[r2SCAN+U] BaMg30CrO32 (No. 123): first-neighbor distance r(Mg–O) = 1.89 Å, first-neighbor distance r(Cr–O) = 2.09 Å, first-neighbor distance r(Ba–O) = 2.38 Å
[r2SCAN] Hf2FeP (No. 11): first-neighbor distance r(Fe–P) = 2.32 Å, first-neighbor distance r(Hf–Fe) = 2.64 Å
[r2SCAN+U] NiScTeO6 (No. 102): first-neighbor distance r(Te–O) = 1.89 Å, first-neighbor distance r(Ni–O) = 1.93 Å, first-neighbor distance r(Sc–O) = 2.04 Å
[r2SCAN+U] LiTlNiF6 (No. 102): first-neighbor distance r(Ni–F) = 2.01 Å, first-neighbor distance r(Li–F) = 2.03 Å, first-neighbor distance r(Tl–F) = 2.16 Å
[r2SCAN] Sr2Sc2O5 (No. 123): first-neighbor distance r(Sc–O) = 1.95 Å, first-neighbor distance r(Sr–O) = 2.61 Å
[r2SCAN+rVV10] AgOs2F12 (P-1): first-neighbor distance r(Os–F) = 1.84 Å, first-neighbor distance r(Ag–F) = 2.25 Å
[r2SCAN] Cs2PoF6 (No. 164): first-neighbor distance r(Po–F) = 2.15 Å, first-neighbor distance r(Cs–F) = 3.07 Å
[r2SCAN+U] brandtite Ca2Mn(AsO4)2·2H2O: first-neighbor distance r(H–O) = 0.99 Å, first-neighbor distance r(As–O) = 1.67 Å, first-neighbor distance r(Mn–O) = 2.14 Å, first-neighbor distance r(Ca–O) = 2.37 Å
[r2SCAN+rVV10] PtAu2Bi6 (No. 162): first-neighbor distance r(Pt–Bi) = 2.81 Å, first-neighbor distance r(Au–Bi) = 2.85 Å
[r2SCAN+rVV10] Cs4Bi2CuCl12 (No. 12): first-neighbor distance r(Cu–Cl) = 2.31 Å, first-neighbor distance r(Bi–Cl) = 2.55 Å, first-neighbor distance r(Cs–Cl) = 3.64 Å
[r2SCAN] FeTi6N4 (No. 63): first-neighbor distance r(Ti–N) = 2.05 Å, first-neighbor distance r(Fe–Ti) = 2.36 Å
[r2SCAN] Rb2BeO2 (No. 14): first-neighbor distance r(Be–O) = 1.49 Å, first-neighbor distance r(Rb–O) = 2.79 Å